First-principles data

- NiTi2 [Fm-3m]: r2SCAN meta-GGA unit cell volume 197.0 Å³, number of atoms in the cell 12, volume per atom 16.42 Å³